{"formula": "rhombohedral K2MgMnCl6", "sg": "R-3m", "xc": "r2SCAN+U+rVV10", "ab-plane effective electron mass [m0]": 7.3}
{"formula": "tetragonal Ba2ZnSe2F2", "sg": "P-4m2", "xc": "DFT (r2SCAN)", "zz component of the Ba electric-field-gradient tensor in its principal axis system [×10²¹ V/m²]": -3.03, "EFG asymmetry parameter η at the Ba site": 0.16, "magnitude of C_Q(Ba) [MHz]": 17.3, "frequency of the uppermost Ba NQR line [MHz]": 8.68, "zz component of the Zn electric-field-gradient tensor in its principal axis system [×10²¹ V/m²]": 1.79, "EFG asymmetry parameter η at the Zn site": 0.00}
{"formula": "trigonal Hg2MgSSe2", "sg": "P3m1", "xc": "hybrid DFT (HSE06)", "calculated band-gap energy [eV]": 0.50}
{"formula": "α-BiI", "sg": "C2/m", "xc": "r2SCAN+rVV10", "energy above the convex hull [meV atom⁻¹]": 13, "E_coh per atom [eV atom⁻¹]": 2.33, "mass density [g/cm^3]": 6.93, "DFT+SOC formation energy [eV atom⁻¹]": -0.292}
{"formula": "orthorhombic WAl2C3", "sg": "Cmc2_1", "xc": "DFT (r2SCAN)", "enthalpy of formation [eV atom⁻¹]": 0.06}
{"formula": "monoclinic Ba2AuBi2", "sg": "C2/m", "xc": "r2SCAN+rVV10", "imaginary part of the interband dielectric function at 3 eV": 9.8, "imaginary part of the interband dielectric function at 5 eV": 6.9}
{"formula": "cubic NiRh5S8", "sg": "F-43m", "xc": "DFT (r2SCAN)", "plasma frequency ω_p [eV]": 2.65, "rms Fermi velocity ⟨v_F²⟩^(1/2) [×10⁵ m/s]": 2.65, "bulk resistivity × electron mean free path [×10⁻¹⁶ Ω m²]": 21.5}
{"formula": "BaTaNbO6", "sg": "Cm", "xc": "HSE12+SOC", "calculated band-gap energy [eV]": 5.64}
{"formula": "tetragonal Nb2NiRuSn2", "sg": "I-42d", "case": "substitutional arsenic impurity at the tin site", "xc": "hybrid DFT (HSE06)", "remark": "further charges may be stable", "trap level E_t − E_v (+1/0) [eV]": 0.57, "trap depth E_c − E_t (+1/0) [eV]": 0.00}
{"formula": "monoclinic Sr2ZrF8", "sg": "C2/m", "xc": "hybrid DFT (HSE06)", "calculated smallest direct band-gap energy E_g,dir [eV]": 7.76, "calculated band gap in the presence of spin-orbit coupling [eV]": 7.72}
{"formula": "monoclinic SrCoC", "sg": "P2_1/c", "xc": "DFT (r2SCAN)", "zz component of the Sr electric-field-gradient tensor in its principal axis system [×10²¹ V/m²]": -5.49, "EFG asymmetry parameter η at the Sr site": 0.15, "magnitude of C_Q(Sr) [MHz]": 40.5, "frequency of the uppermost Sr NQR line [MHz]": 6.73, "zz component of the Co electric-field-gradient tensor in its principal axis system [×10²¹ V/m²]": 4.45, "EFG asymmetry parameter η at the Co site": 0.92}
{"formula": "SOF2", "sg": "P1", "xc": "optPBE-vdW", "lowest zone-centre optic mode frequency (negative when imaginary) [1/cm]": 63.31}
{"formula": "monolayer HfNCl stacked on monolayer WTe2", "xc": "r2SCAN+rVV10 with HSE06 band edges", "conduction-band edge of the top layer above that of the bottom layer [eV]": -0.575}
{"formula": "hexagonal Y2MnCo8Cu", "sg": "P-6m2", "xc": "DFT (r2SCAN)", "K_0 [GPa]": 139}
{"formula": "NiTeS", "sg": "P3m1", "xc": "r2SCAN+rVV10", "ρλ product along the least favorable axis [×10⁻¹⁶ Ω m²]": 16.7}
{"formula": "rhombohedral Sr2BiNbO6", "sg": "R-3", "xc": "HLE17", "directional harmonic mean hole mass ⟨1/m_h*⟩⁻¹ [m0]": 0.506}
{"formula": "tetragonal Ti5FeIr4", "sg": "P4/mmm", "xc": "DFT (r2SCAN)", "3d orbital population per Ti atom (occupied states)": 2.8, "mean energy of the filled titanium 3d states measured from the Fermi level [eV]": -2.82, "3d orbital population per Fe atom (occupied states)": 6.9, "mean energy of the filled iron 3d states measured from the Fermi level [eV]": -2.20, "5d orbital population per Ir atom (occupied states)": 8.0, "mean energy of the filled iridium 5d states measured from the Fermi level [eV]": -3.77}
{"formula": "orthorhombic Co2NiGa2", "sg": "Cmcm", "xc": "DFT (r2SCAN)", "4p orbital population per Ga atom (occupied states)": 2.5, "mean energy of the filled gallium 4p states measured from the Fermi level [eV]": -4.56}
{"formula": "rutile TiO2", "sg": "P4_2/mnm", "case": "substitutional gallium impurity at the titanium site next to the hydrogen interstitial", "xc": "hybrid DFT (HSE06)", "remark": "sensitive to the host's soft mode; shallow levels aren't counted", "most positive stable net charge [e]": 0, "lowest stable net charge [e]": -1}
{"formula": "CaAl2O4", "sg": "P21/m", "case": "interstitial H", "xc": "DD-RSH-CAM", "trap level E_t − E_v (+1/-1) [eV]": 5.35, "trap depth E_c − E_t (+1/-1) [eV]": 3.42}
{"formula": "beta-ZrNBr", "case": "substitutional gadolinium impurity at the zirconium site", "xc": "r2SCAN+rVV10 with HSE06 band edges", "remark": "4f levels left out", "trap depth E_c − E_t (0/-1) [eV]": 2.25}
{"formula": "LaFeGa3", "sg": "Pm-3m", "xc": "DFT (r2SCAN)", "optical absorption per unit volume of a small spherical particle in water between 400 and 700 nm [μm²/μm³]": 12, "optical absorption per unit volume of a small spherical particle in water between 700 and 1350 nm [μm²/μm³]": 4.2}
{"formula": "rhombohedral CaEu2TeO6", "sg": "R-3", "xc": "DFT (r2SCAN)", "total magnetic moment per atom [μB/atom]": 1.40}
{"formula": "Ni4GaGe3", "sg": "Im-3m", "xc": "DFT (PBEsol)", "VRH Poisson's ratio": 0.425, "aggregate compressional wave velocity V_P [km/s]": 4.648, "speed of sound (shear waves, polycrystal) [km/s]": 1.680, "Debye temperature from elastic constants [K]": 245.8}
{"formula": "NiGe/N-terminated diamond(111) stack", "xc": "r2SCAN with HSE06 band edges", "remark": "this method failed its lab check", "φ_Bn [eV]": 0.54, "φ_Bp [eV]": 4.76}
{"formula": "Sn2PbGe2STe4", "sg": "P1", "xc": "PET-MAD-S 1.6 (machine-learned potential)", "speed of sound (shear waves, polycrystal) [km/s]": 1.584, "Debye temperature from elastic constants [K]": 166.2}
{"formula": "Sb2SiO5", "sg": "Cmc21", "xc": "DFT (PBEsol)", "mean atomic volume [A^3/atom]": 13.4}
{"formula": "orthorhombic NaAlF4", "sg": "Cmcm", "case": "(001) surface, half a layer of F termination above NaAlF", "xc": "DFT (r2SCAN)", "energy of occupied surface states above the valence band maximum [eV]": 0.86, "depth of empty surface states below the conduction band minimum [eV]": 0.18, "half the trace of the surface stress tensor (tensile positive) [N/m]": 1.1}
{"formula": "Zn2SiO4-III", "case": "Si 2p core level, reference: silicon, in space group 227", "xc": "DFT (r2SCAN)", "core-level-to-VBM binding energy difference [eV]": 99.43, "BE shift [eV]": 0.64, "initial-state core-level shift [eV]": -1.55, "relaxation contribution to the binding energy shift [eV]": 2.20}
{"formula": "tetragonal LaYPd5Ge2", "sg": "P4/mmm", "xc": "DFT (r2SCAN)", "real part of the dielectric constant at a wavelength of 633 nm": -2.8, "absorptive part ε_2 of the complex permittivity for 633 nm light": 27}
{"formula": "monoclinic K3Mg2PaO6", "sg": "C2/m", "xc": "DFT (r2SCAN)", "hole mass along the b-axis [m0]": 1.5, "m* of holes at 3° from the a-axis [m0]": 1.8, "hole eff. mass (3° from ab-plane normal) [m0]": 8.0}
{"formula": "monoclinic GdICl2", "sg": "C2/m", "xc": "r2SCAN+rVV10", "max. atomic-sphere spin moment m_s [Bohr magnetons]": 6.95}